DFT results

Formula; Symmetry; System; Functional; Result
cubic GaP(110)/high-temperature BaSiO3(001) interface; -; -; r2SCAN+rVV10; "work per unit area to separate the interface into two free surfaces 0.82 J/m²; smallest cross-interface atomic separation 2.02 angstrom; interface dipole barrier 2.67 eV"
BiInSe2; R3m, no. 160; absolute temperature 300 K; r2SCAN+rVV10; "median phonon group velocity (heat-carrying modes, minimum-κ direction) 0.83 km/s; median phonon scattering time for heat-carrying modes in the direction of poorest heat conduction 15 ps"
C14H13Cl2NO3; P-1, no. 2; -; DFT-HSE06; "calculated minimum direct energy gap 3.31 eV; calculated E_g (with SOC) 3.31 eV"
K2Lu(CO3)(PO4); P2_1/m, no. 11; -; DFT-r2SCAN; "energy above the convex hull 42 meV/atom; E_coh 5.63 eV/atom; ρ_calc 3.45 g/cc"
Sc8CN3; R-3m, no. 166; -; DFT-r2SCAN; "T_c (μ* = 0.10) 0.00 K; T_c (μ* = 0.16) 0.00 K"
Sr2Sc2Bi2As; I4/mmm, no. 139; -; r2SCAN+rVV10; "electric field gradient V_zz at As 6.76 ×10²¹ V/m²; electric field gradient asymmetry η at the arsenic nucleus 0.00; magnitude of e²qQ/h at the As site 50.8 MHz; position of the highest-frequency peak in the arsenic NQR spectrum 25.4 MHz"
FeNiRhCu; F-43m; -; DFT-r2SCAN; "fractional change in magnetic moment per fractional change in volume 0.40; inverse volume compressibility 204 GPa"
TmHg; Pm-3m, no. 221; -; DFT-r2SCAN; "square root of the per-axis mean-square displacement (MSD) of Tm at 0 K 0.037 angstrom; square root of the per-axis mean-square displacement (MSD) of Hg at 0 K 0.041 angstrom"